{"compound": "CaO3Sn", "space_group": "R-3", "method": "HSE", "unit-cell volume (hexagonal axes) [Å³]": 400.5, "number of atoms in the cell": 30}
{"compound": "AgCaTe2", "space_group": "P4/mmm", "method": "GGA-PBEsol", "unit-cell volume [Å³]": 110.3, "number of atoms in the cell": 4}
{"compound": "Fe4Ga2Ni", "space_group": "R-3m", "method": "r²SCAN", "unit-cell volume (hexagonal axes, Z = 3) [Å³]": 253.3}
{"compound": "B4N3P", "space_group": "Cm", "method": "PET-OMat-S (machine-learned potential)", "unit-cell volume [Å³]": 116.8, "number of atoms in the cell": 16, "volume per atom [Å³]": 7.299}
{"compound": "Bi2CoMnV2", "space_group": "R3m", "method": "PBE+U", "unit-cell volume (hexagonal axes, 18 atoms) [Å³]": 320.1, "volume per atom [Å³]": 17.78}
{"compound": "As3B2GaInSb", "space_group": "Cm", "method": "r²SCAN", "unit-cell volume (16 atoms) [Å³]": 324.4, "volume per atom [Å³]": 20.28}
{"compound": "Sn3GeS4Se2Te2", "space_group": "Cm", "method": "r²SCAN+D3(BJ)", "unit-cell volume [Å³]": 626.0, "number of formula units Z": 2}
{"compound": "HfNiRh2", "space_group": "P4/mmm", "method": "r²SCAN", "unit-cell volume (Z = 1) [Å³]": 57.20}
{"compound": "BaRhTi", "space_group": "P4/nmm", "method": "r²SCAN", "unit-cell volume [Å³]": 181.3, "number of atoms in the cell": 6}
{"compound": "HfO8Te2Zr", "space_group": "P2_1", "method": "r²SCAN+D4", "unit-cell volume (24 atoms) [Å³]": 307.9, "volume per atom [Å³]": 12.83}
{"compound": "alpha-CuN3", "method": "vdW-DF3-opt2", "unit-cell volume [Å³]": 398.4, "number of atoms in the cell": 32}
{"compound": "CeCoSi3", "space_group": "I4mm", "method": "GGA-PBEsol", "unit-cell volume [Å³]": 156.1, "number of formula units Z": 2, "volume per atom [Å³]": 15.61}
{"compound": "B2 AlRu", "method": "PET-OMat-S (machine-learned potential)", "unit-cell volume (Z = 1) [Å³]": 27.14}
{"compound": "Cs2RbIrO6", "space_group": "Fm-3m", "method": "r²SCAN", "unit-cell volume [Å³]": 771.2, "number of formula units Z": 4}
{"compound": "HfRh5", "space_group": "Cmmm", "method": "GGA-PBEsol", "unit-cell volume (12 atoms) [Å³]": 172.3}
{"compound": "Cs2FeSe2", "space_group": "Ibam", "method": "GGA-PBEsol", "unit-cell volume (20 atoms) [Å³]": 675.9}
{"compound": "Li3Co2Ge2", "space_group": "R-3m", "method": "r²SCAN", "unit-cell volume (hexagonal axes) [Å³]": 268.0, "number of atoms in the cell": 21}
{"compound": "CuIn2Pd3", "space_group": "P4/mmm", "method": "r²SCAN", "unit-cell volume [Å³]": 96.02, "number of formula units Z": 1}
{"compound": "AsS3Y4", "space_group": "I4/mmm", "method": "HSE12s", "unit-cell volume [Å³]": 348.4, "number of formula units Z": 2}
{"compound": "cubic Nb3Sn", "method": "PET-MAD-S 1.6 (machine-learned potential)", "unit-cell volume (8 atoms) [Å³]": 150.2}
{"compound": "PtSnZn", "space_group": "F-43m", "method": "GGA-PBE", "unit-cell volume [Å³]": 242.3, "number of formula units Z": 4}
{"compound": "Pt3S4Y", "space_group": "Pm-3n", "method": "r²SCAN+rVV10", "unit-cell volume (16 atoms) [Å³]": 290.9, "volume per atom [Å³]": 18.18}
{"compound": "marcasite-type As2Ru", "space_group": "Pnnm", "method": "r²SCAN", "unit-cell volume (Z = 2) [Å³]": 101.2}
{"compound": "AuCoO2", "space_group": "R-3m", "method": "MACE-MPA-0 (machine-learned potential)", "unit-cell volume (hexagonal axes, Z = 3) [Å³]": 140.8}